Simulation summary

We ran DFT-r2SCAN on SrIrZnCd [Cm] and found that its cell volume (Z = 2) is 194.8 Å³.
When Cd₇ZnTe₈ [P3m1] is calculated with PET-MAD-S 1.6 (machine-learned potential), the conventional cell volume (16 atoms) is 549.9 Å³ and the volume per atom is 34.37 Å³.
We ran PBE+D3(BJ) on TiPb₂S₄Se₂ [P-3m1] and found that its unit-cell volume (9 atoms) is 201.7 Å³.
We ran DFT-PBEsol on Sr₄BaS₅ [I4/mmm] and found that its volume of the unit cell is 554.5 Å³ and its number of formula units Z is 2.
We ran DFT-PBEsol on AuAsO₄ [I-4] and found that its cell volume is 163.1 Å³, its number of formula units Z is 2 and its volume per atom is 13.59 Å³.
When Zr₃Nb₃Au₂ [R32] is calculated with OFR2, the conventional cell volume (hexagonal axes, Z = 3) is 452.1 Å³ and the volume per atom is 18.84 Å³.
We ran DFT-r2SCAN on Sc₄Rh₂Cu [R-3m] and found that its conventional cell volume (hexagonal axes) is 391.6 Å³, its number of formula units Z is 3 and its volume per atom is 18.65 Å³.
When BeMn2S2Se [P3m1] is calculated with MACE-MPA-0 (machine-learned potential) (remark: not the ground state), the volume of the unit cell (6 atoms) is 119.5 Å³ and the volume per atom is 19.92 Å³.
When TiMo [Pm-3m] is calculated with DFT-r2SCAN, the unit cell volume is 31.35 Å³ and the number of formula units Z is 1.
When InGaWO₆ [P-42₁m] is calculated with PET-OMat-S (machine-learned potential), the volume of the unit cell is 213.4 Å³, the number of formula units Z is 2 and the volume per atom is 11.86 Å³.
We ran DFT-r2SCAN on HfZrBi [Pnma] and found that its unit-cell volume is 282.1 Å³, its number of formula units Z is 4 and its volume per atom is 23.51 Å³.
We ran PET-MAD-S 1.6 (machine-learned potential) on PtIn₂ [Fm-3m] and found that its unit cell volume is 263.1 Å³ and its number of atoms in the cell is 12.
When MgZrRhZn [F-43m] is calculated with MACE-MPA-0 (machine-learned potential), the unit cell volume is 277.3 Å³, the number of formula units Z is 4 and the volume per atom is 17.33 Å³.
We ran DFT-r2SCAN on TiTaP₂ [R-3m] and found that its volume of the conventional unit cell (hexagonal axes, Z = 6) is 392.9 Å³ and its volume per atom is 16.37 Å³.
When MnFe₂Ni₂ [I4mm] is calculated with DFT-PBE, the volume of the conventional unit cell (Z = 2) is 108.1 Å³ and the volume per atom is 10.81 Å³.
When Ca2GaSn [Amm2] is calculated with rev-vdW-DF2, the cell volume V (Z = 2) is 230.2 Å³.
We ran DFT-PBE on Li₂GaSb [Fm-3m] and found that its conventional cell volume (Z = 4) is 307.6 Å³.
When YAgTeSe [P2/m] is calculated with PET-MAD-S 1.6 (machine-learned potential), the cell volume V (8 atoms) is 215.5 Å³ and the volume per atom is 26.94 Å³.
When Pt₄SiGe₃ [Pm] is calculated with PET-OMat-S (machine-learned potential), the cell volume V is 131.6 Å³, the number of atoms in the cell is 8 and the volume per atom is 16.45 Å³.
When ZrTiSn₂C₄ [P3m1] is calculated with DFT-r2SCAN, the unit cell volume is 123.9 Å³ and the number of atoms in the cell is 8.
When CdGa₂SiAs₄ [I-42m] is calculated with PET-OMat-S (machine-learned potential), the volume of the conventional unit cell (16 atoms) is 389.7 Å³.
We ran RPBE on hexagonal gallium(III) phosphide and found that its cell volume (Z = 2) is 86.91 Å³ and its volume per atom is 21.73 Å³.
We ran DFT-PBEsol on LiAlH4 [P-43m] and found that its unit-cell volume (Z = 1) is 64.28 Å³.
When Sr₂TiPbO₆ [Fm-3m] is calculated with DFT-PBE, the unit cell volume is 549.6 Å³, the number of formula units Z is 4 and the volume per atom is 13.74 Å³.